{"compound": "S3 Sc1 Si1", "space_group": "P-31m", "method": "r²SCAN", "unit cell volume [Å³]": 224.5, "number of formula units Z": 2}
{"compound": "Al1 As3 In2", "space_group": "I-4m2", "method": "PBEsol", "volume of the unit cell [Å³]": 314.5, "number of atoms in the cell": 12}